Calculated properties

r2SCAN+D3(BJ)-ATM run on Cu₃Pd₅ in P6₃/mcm finished: cell volume (Z = 2) = 223.5 Å³
PBEsol run on ZnZrHfMg in P4mm finished: cell volume V = 78.66 Å³, number of atoms in the cell = 4
optB86b-vdW run on cubic Laves phase Zn₂Hf finished: volume of the unit cell (24 atoms) = 385.2 Å³, volume per atom = 16.05 Å³
r²SCAN run on Ga₂SrTe₄ in Cccm finished: unit cell volume = 946.7 Å³, number of formula units Z = 4
MACE-MPA-0 (machine-learned potential) run on AlGa₂NP₂ in P3m1 finished: unit cell volume (Z = 1) = 106.8 Å³
r²SCAN run on Pd₄Rh₂Co₃ in Cm finished: unit cell volume (Z = 2) = 245.5 Å³
PBE+D3(BJ) run on WNbSSe₃ in P3m1 finished: unit cell volume = 118.8 Å³, number of atoms in the cell = 6
PBEsol run on Al₄Ga₂Sr in Cmmm finished: volume of the conventional unit cell (Z = 2) = 273.1 Å³
HSE06 run on MgPb2ZnTe4 in Pmm2 finished: volume of the conventional unit cell (8 atoms) = 311.1 Å³, volume per atom = 38.88 Å³
PET-OMat-S (machine-learned potential) run on Ta₃B₄ in Immm finished: volume of the unit cell = 145.9 Å³, number of atoms in the cell = 14
PBE run on Nb₂Ti₅C₃N₄ in R3m finished: volume of the unit cell (hexagonal axes) = 428.1 Å³, number of atoms in the cell = 42, volume per atom = 10.19 Å³
PET-MAD-S 1.6 (machine-learned potential) run on ZrMo2VSi4 in Pmm2 finished: unit cell volume = 120.5 Å³, number of atoms in the cell = 8
rigid-ion Morse (force field) run on TiO2 in P3221 finished: cell volume (Z = 3) = 172.7 Å³
PBEsol run on HfH in P-3m1 finished: unit cell volume (Z = 2) = 48.08 Å³
PBEsol run on RbIO₃ in Pmn2₁ finished: volume of the conventional unit cell (Z = 2) = 179.6 Å³
PBEsol run on ordered Ga₀.₅Al₀.₅N in P3m1 finished: cell volume = 131.0 Å³, number of atoms in the cell = 12
r2SCAN+rVV10 run on ReRb₂Br₅F in I4mm finished: volume of the unit cell = 545.6 Å³, number of atoms in the cell = 18
rVV10 run on In₂Sb₂Te₃Se₃ in Pm finished: volume of the conventional unit cell (10 atoms) = 306.5 Å³
r2SCAN+rVV10 run on Cd₄SiTe₆ in Cc finished: unit cell volume = 1420 Å³, number of atoms in the cell = 44, volume per atom = 32.28 Å³
r²SCAN run on TiLi₂S₃ in C2/m finished: conventional cell volume = 394.1 Å³, number of formula units Z = 4
r²SCAN run on CrMg₂N₃ in Cmc2₁ finished: cell volume (Z = 4) = 280.8 Å³
MACE-MPA-0 (machine-learned potential) run on NbZr in Cmmm finished: cell volume = 81.99 Å³, number of formula units Z = 2
r2SCAN+rVV10 run on C5H4N2O5Pb in P21/c finished: cell volume = 718.8 Å³, number of atoms in the cell = 68
r²SCAN run on V₄SnO₁₂ in C2 finished: unit cell volume (34 atoms) = 501.2 Å³
optB86b-vdW run on TlAgS in Pnma finished: conventional cell volume (Z = 4) = 283.6 Å³, volume per atom = 23.63 Å³
r2SCAN+D3(BJ) run on KNa3Cu2As2 in Pm finished: volume of the conventional unit cell = 174.6 Å³, number of formula units Z = 1
PBEsol run on TlCdCl in P4/nmm finished: unit-cell volume = 166.9 Å³, number of formula units Z = 2
HSE06 run on Y2ZnC in P63/mmc (remark: doubtful: it relaxed to a cell whose proportions differ from the given one's by over 8%) finished: volume of the unit cell = 174.6 Å³, number of atoms in the cell = 8
r²SCAN run on CuAgZn2 in P4/mmm finished: volume of the conventional unit cell = 56.16 Å³, number of formula units Z = 1, volume per atom = 14.04 Å³
GFN1-xTB (tight binding) run on AgCuI₂ in P-4m2 finished: cell volume V (Z = 1) = 130.6 Å³
r²SCAN run on AlRuLu in Cmcm finished: unit cell volume = 420.7 Å³, number of formula units Z = 8
r²SCAN run on V₂SrH₆ in P6/mmm finished: unit cell volume (9 atoms) = 88.02 Å³